Calculated properties

* ruthenium(0001)/Ca-terminated calcium stannate (010): r²SCAN+rVV10 with HSE06 band edges φBn 0.612 eV
* r-BS [R-3m]: r²SCAN+rVV10 ΔE_hull 0.0 meV/atom, E_coh 5.18 eV per atom, ρ 2.59 g/cc
* Fe1 Ir1 O4 [I41md]: r²SCAN+U net magnetic moment μ 0.00 μB per atom
* CaMg2Cl6 [P-31m]: r2SCAN modulus of rigidity 19 GPa, Young's modulus of elasticity 50 GPa
* film of zirconium dodecaboride (111) on silver(111): r²SCAN+rVV10 minimum atom–atom distance between film and substrate 2.28 Å
* Sr2Rh5Ga4 [Fmmm]: r2SCAN bulk elastic modulus 105 GPa
* a-Si57C31N12 (ρ = 2.736 g/cm³): r²SCAN+rVV10 (remark: a learned potential made the glass) isotropic pressure -5.0 GPa
* Ag1 Ge2 Li3 O6 [P21]: SevenNet-0 (machine-learned potential) bulk elastic modulus 64 GPa
* Fe1 Hf2 Ru1 [P4/mmm]: r2SCAN formation enthalpy -0.48 eV per atom
* Bi1 O12 Pb3 V3 [Cc]: HSEsol computed band-gap energy 3.73 eV
* amorphous 50.6SiO2-20.5Al2O3-28.9MgO (mol%): r²SCAN+rVV10 (remark: a learned potential made the glass) amorphous limit of thermal conductivity (Cahill–Pohl) at room temperature 1.2 W/m-K, κ_min (Cahill-Pohl, high-T limit) 1.5 W/m-K, longitudinal wave velocity 6.59 km/s, shear sound velocity 3.81 km/s
* Co2 La1 Zn3 [Pmma]: r2SCAN density of electronic states at εF 0.48 per eV per atom
* Ba3Pt2 [R-3c]: r2SCAN spontaneous magnetization 0.011 T, DOS spin polarization at EF -34 %
* Al1 Au4 Sc5 [P4/mmm]: r2SCAN first-neighbor distance r(Sc–Au) 2.87 Å, first-neighbor distance r(Sc–Al) 2.95 Å
* Al2 Ga1 N4 Y1 [P-42m]: PBEsol minimum optical phonon frequency ω_min at the Γ point (imaginary modes negative) 169.4 cm⁻¹, average high-frequency dielectric constant 6.041, lattice thermal conductivity at room temperature, averaged over x, y and z 35.60 W/m-K, 300 K lattice thermal conductivity (LTC) transverse to the c axis 37.93 W/m-K, lattice thermal conductivity parallel to c (300 K) 30.96 W/m-K, direction-averaged lattice contribution to the thermal conductivity at room temperature with every element isotopically pure 35.97 W/m-K
* Hf2 Zn1 Zr1 [P4mm]: r2SCAN 450 nm reflectance 43 %, 550 nm reflectance 60 %, 633 nm reflectance 60 %, 650 nm reflectance 60 %